Simulation summary

## 1T-silicon ditelluride, uniaxially strained by +2% along [11-20]
HSE06+D3(BJ) results
lowest Γ-point phonon frequency excluding acoustic modes (imaginary reported as negative): 87.88 1/cm

## BaScGeF [P4/nmm], +2% biaxial strain in the (110) plane, other dimensions held
DFT-r2SCAN results
lowest Γ-point phonon frequency excluding acoustic modes (imaginary reported as negative): 42.87 1/cm

## Mo3Ti [Immm]
DFT-r2SCAN results
lowest Γ-point phonon frequency excluding acoustic modes (imaginary reported as negative): 185.4 1/cm
electron-phonon coupling strength λ: 0.319
electron mean free path at 300 K: 11.10 nm

## delafossite silver indium oxide
PET-OMat-S+D3(BJ) (machine-learned potential) results
lowest Γ-point phonon frequency excluding acoustic modes (imaginary reported as negative): 77.63 1/cm

## H6IrLa [R-3m], (11-20) biaxial strain, ε = -1.2%
DFT-r2SCAN results
lowest Γ-point phonon frequency excluding acoustic modes (imaginary reported as negative): 73.45 1/cm
average ε_∞: 6.233
long-wavelength index of refraction (isotropic average): 2.497

## NNbTa [P-3m1]
PET-MAD-S 1.6 (machine-learned potential) results
lowest Γ-point phonon frequency excluding acoustic modes (imaginary reported as negative): 41.38 1/cm

## Al3In2As5 [Imm2]
PET-MAD-S 1.6 (machine-learned potential) results
lowest Γ-point phonon frequency excluding acoustic modes (imaginary reported as negative): 51.73 1/cm

## Ba2Br2HgO2 [C2/m], uniaxially strained by -1.2% along [001]
DFT-r2SCAN results
lowest Γ-point phonon frequency excluding acoustic modes (imaginary reported as negative): 62.85 1/cm
average ε_∞: 3.637
long-wavelength index of refraction (isotropic average): 1.907

## IO2SbZn [P21/m]
DFT-HSE06 results
remark: doubtful: it relaxed to a cell whose proportions differ from the given one's by over 8%
lowest Γ-point phonon frequency excluding acoustic modes (imaginary reported as negative): 21.47 1/cm

## BIn3PSb3 [R3m], at the lattice parameters of In3BAsSb3
PET-OMat-S (machine-learned potential) results
lowest Γ-point phonon frequency excluding acoustic modes (imaginary reported as negative): 24.09 1/cm

## SnV2 [I4/mmm]
PET-OMat-S (machine-learned potential) results
lowest Γ-point phonon frequency excluding acoustic modes (imaginary reported as negative): 174.7 1/cm

## Ga2Sb [P63/mmc], uniaxially strained by +2.4% along [0001]
DFT-PBEsol results
lowest Γ-point phonon frequency excluding acoustic modes (imaginary reported as negative): -35.96 1/cm

## Al2Pt2Rh [P-3m1]
SevenNet-l3i5 (machine-learned potential) results
lowest Γ-point phonon frequency excluding acoustic modes (imaginary reported as negative): 104.3 1/cm

## Zn6Se5O [Pm]
DFT-PBEsol results
lowest Γ-point phonon frequency excluding acoustic modes (imaginary reported as negative): -53.46 1/cm

## Sc3InN4 [Pmmm], -2.4% biaxial strain in the (010) plane
PET-OMat-S+D3(BJ) (machine-learned potential) results
lowest Γ-point phonon frequency excluding acoustic modes (imaginary reported as negative): 151.4 1/cm

## AsNbZr [I4/mmm], (001) biaxial strain, ε = -1.6%
DFT-PBEsol results
lowest Γ-point phonon frequency excluding acoustic modes (imaginary reported as negative): 115.3 1/cm